DFT results

* monoclinic TaNb5 in C2/m: HSE06 hybrid DFT unit cell volume (12 atoms) 214.4 Å³
* rhombohedral Ga7P2As2Sb3 in R3m: r2SCAN meta-GGA conventional cell volume (hexagonal axes, Z = 3) 1032 Å³